Crystal, Symmetry, Case, Theory, Remark, Result
MgRh4Zn2Al, P4/mmm, -, r²SCAN, -, enthalpy of formation -0.66 eV/atom
MgNbRuIr, F-43m, -, r²SCAN, -, reflectance dip wavelength 540 nm; dip reflectance 51 %
SnV4Te8, F-43m, -, r2SCAN+rVV10, -, abs(m_spin) on Te (SOC) 0.13 μB; total spin magnetic moment with spin-orbit coupling 7.80 μB per formula unit
tetragonal LaNi9Ge2, "I4_1/amd, No. 141", -, r²SCAN, -, atomic volume 12.8 A^3/atom
hexagonal TiTaAl, "P6_3/mmc, No. 194", -, PET-OMAD-S (machine-learned potential), -, C44 56.61 GPa; Poisson's ratio (Hill) 0.294; polycrystalline P-wave velocity 5.067 km s⁻¹; transverse wave speed cT in a polycrystalline solid 2.736 km s⁻¹; Debye temperature derived from elastic moduli 358.3 K
"interfacial selenium impurity on silicon lattice sites, PtSi(110) on Si(111)", -, 1.3×10¹⁴ cm⁻², r²SCAN, an idealized interface; this method failed its lab check, "substitutional impurity energy in the bulk of the silicon, referenced to the principal interfacial site 1.95 eV; E(Si site, 6th atomic layer of Si) − E(main interface site) 1.89 eV; energy for Si-site substitution in the third atomic layer of Si with respect to the main interfacial site 1.28 eV; dopant energy on the Si lattice site in the second Si atomic layer from the interface, relative to the primary interface site 0.79 eV; relative energy when substituting for Si in the first Si atomic layer (main interface site = 0) 0.81 eV; energy of an interstitial at the interface relative to the main interface site 0.05 eV"
monoclinic CuAl2O4, "Cm, No. 8", -, r²SCAN, -, arithmetic mean of the phonon frequencies 429 1/cm; Debye temperature from the mean phonon frequency 823 K; width of the widest forbidden frequency range between phonon bands 7 1/cm; zero-point energy (ZPE) 79.8 meV/atom; cv at 298 K 0.670 J/g·K
tetragonal Ag2ZnSnTe4, "I-4, No. 82", +2.25% (001) biaxial strain, GW (G0W0@HSE06), -, calculated Eg (direct) 0.928 eV
orthorhombic BaCaGe, "Pnma, No. 62", "Bi_{Ca}, 1 in every 8 substituted", HSE06, doubtful: it includes the strain energy of another functional's geometry, ΔE_sub 0.66 eV
orthorhombic SrMgGe, "Pnma, No. 62", -, HSE06 + spin-orbit coupling, -, undoped conductivity σ divided by scattering time τ at 300 K 0.0018 ×10¹⁸ per Ω m s; undoped conductivity σ divided by scattering time τ at 600 K 0.15 ×10¹⁸ per Ω m s; undoped conductivity σ divided by scattering time τ at 900 K 0.94 ×10¹⁸ per Ω m s
cubic FeSn3Se, "Pm-3m, No. 221", -, r2SCAN + spin-orbit coupling, -, SOC-induced split-off energy of the valence band 0.15 eV; valence-band spin-splitting energy 0.00 meV; coefficient α of the SOC-induced valence-band spin splitting 0.00 eV Å; spin splitting of the conduction band 0.00 meV; CB spin-splitting coefficient α 0.00 eV Å
orthorhombic C2H8Cl2MnN4O2, "Iba2, No. 45", -, r2SCAN+rVV10, -, molecular-field ordering temperature 22 K; Curie–Weiss temperature -29 K; magnon band width 2.0 meV; maximum magnon propagation speed 1.0 km s⁻¹
orthorhombic Ac3FeO6, "Cmc2_1, No. 36", -, r2SCAN+U, -, enthalpy of formation -3.25 eV/atom
hexagonal LiTbGe, "P-62m, No. 189", n-type carriers, r2SCAN + spin-orbit coupling, "The undoped crystal's own electrons and holes change the coefficient by 10 μV/K or more up to 10¹⁹ per cm³ at 300 K, up to 10²⁰ at 600 K and up to 10²⁰ at 900 K, and the second set's often at heavier doping and lower temperature too. Those values hang on the overlap, and on giving electrons and holes the same relaxation time. r2SCAN can close a real gap. In the DFT code and without spin-orbit coupling, HSE06 gives these bands no gap", thermopower S with 1e+18 carriers/cm³ at 600 K -38 μV/K; thermopower S with 1e+19 carriers/cm³ at 600 K -42 μV/K; thermopower S with 1e+20 carriers/cm³ at 600 K -65 μV/K; thermopower S with 1e+21 carriers/cm³ at 600 K -24 μV/K
triclinic Na2CuHgF8, "P-1, No. 2", -, HSE06, -, calculated energy band gap 2.26 eV
orthorhombic MoGa2, "Fddd, No. 70", (100) surface plane, r2SCAN+rVV10, -, γ_surf 1.92 J/m2
orthorhombic CoMo3, "Immm, No. 71", -0.5% axial strain in the [001] direction, EAM (force field), -, frequency of the lowest Γ-point optical mode (negative values denote imaginary frequencies) 134.0 1/cm
rhombohedral SrHgO2, "R-3m, No. 166", -, r²SCAN, -, per-axis rms displacement of Sr atoms from equilibrium at 0 K 0.042 Å; per-axis rms displacement of Hg atoms from equilibrium at 0 K 0.038 Å; per-axis rms displacement of O atoms from equilibrium at 0 K 0.062 Å
CaB3O5(OH), Pna21, "(010) surface, ending in OH over O, from the bulk band edges", HSE06, -, surface electron affinity 0.66 eV
trigonal TeAsCl, "P3m1, No. 156", -, AFQMC, -, crystal binding energy relative to isolated atoms 2.608 eV/atom
monoclinic LiGeTaO5, "P2_1/c, No. 14", evaluated at temperature T = 600 K, r²SCAN, -, "lattice thermal conductivity along the a axis within a single 100 nm grain 3.3 W/m·K; intragranular κ_lat along the b axis (grain size 100 nm) 1.9 W/m·K; single-grain lattice thermal conductivity κl (c axis, 100 nm grain) 3.2 W/m·K"
tetragonal Mg2TiO4, "P4_122, No. 91", H_{i}, DD-RSH-CAM, -, (+1/0) CTL above the VBM 4.92 eV; (+1/0) CTL below the CBM 2.19 eV; (0/-1) CTL above the VBM 6.81 eV; (0/-1) CTL below the CBM 0.30 eV
Ge14Se86 glass (at.%), -, -, r2SCAN+rVV10, a learned potential made the glass; this method failed its lab check; its conductivities tend to be low, kAF (T = 100 K) 0.118 W/m·K; kAF (T = 150 K) 0.124 W/m·K; kAF (T = 200 K) 0.126 W/m·K; kAF (T = 250 K) 0.128 W/m·K; kAF (T = 400 K) 0.129 W/m·K; kAF (T = 500 K) 0.129 W/m·K
trigonal Pd2Pt3Cu, "P-3m1, No. 164", -, r²SCAN, -, shear modulus of elasticity 61.9 GPa; Young's modulus 169 GPa; Poisson's ratio σ 0.37; mass density 16.3 g/cc; bulk modulus (K) 216 GPa
orthorhombic Ba2Ag5Ga4, "Fmmm, No. 69", -, r²SCAN, -, PDOS(EF) of barium 5d orbitals per eV per atom of Ba 0.80; PDOS(EF) of silver 4d orbitals per eV per atom of Ag 0.060; PDOS(EF) of gallium 4s orbitals per eV per atom of Ga 0.066; PDOS(EF) of gallium 4p orbitals per eV per atom of Ga 0.68
monoclinic Mn(NH3)2I2, "C2/m, No. 12", -, r2SCAN+U+rVV10, -, absolute value of the nuclear quadrupole coupling constant of nitrogen 2.76 MHz; maximum nitrogen nuclear quadrupole resonance (NQR) frequency 2.09 MHz; principal EFG component Vzz at the I site -14.1 ×10²¹ V/m²; EFG asymmetry parameter η at the I site 0.18; absolute value of the nuclear quadrupole coupling constant of iodine 235 MHz; maximum iodine nuclear quadrupole resonance (NQR) frequency 70.0 MHz
orthorhombic ZrMnAl, "Cmcm, No. 63", -, r²SCAN, -, "√⟨v_F²⟩ 1.76 10⁵ m/s; ωp (E ∥ a) 1.20 eV; ωp,b 1.63 eV; plasma energy along the c direction 1.62 eV"
LaHfZrN3, P21/m, -, r²SCAN, -, ε1 at 633 nm 1.8; ε2 at 633 nm 5.3
antiperovskite Sr3SnO, "Pm-3m, No. 221", -, HSE06 + spin-orbit coupling, -, undoped Seebeck coefficient at 300 K in the density-of-states scattering model 39 μV/K; undoped Seebeck coefficient at 600 K in the density-of-states scattering model 28 μV/K; undoped Seebeck coefficient at 900 K in the density-of-states scattering model 24 μV/K
tetragonal BaMg2Ge2, "I4/mmm, No. 139", dilute Nb impurity, r²SCAN, it replaces Mg; with a chemical potential of -0.44 eV for the replaced atom, solution energy E_sol (elemental solute reference) 0.25 eV
orthorhombic SrYCuSe2S, "Cmcm, No. 63", n-type carriers, HSE06 + spin-orbit coupling, -, thermopower S with 1e+18 carriers/cm³ at 300 K -416 μV/K; thermopower S with 1e+19 carriers/cm³ at 300 K -224 μV/K; thermopower S with 1e+20 carriers/cm³ at 300 K -75 μV/K
Ba2CuSi2O7, P-421m, at 300 K, r²SCAN, -, third-order force as a percentage of the second-order force for classical thermal displacements 15; % of heat-carrying phonon scattering from 4ph processes 10; tunnelling contribution as a percentage of thermal conductivity 20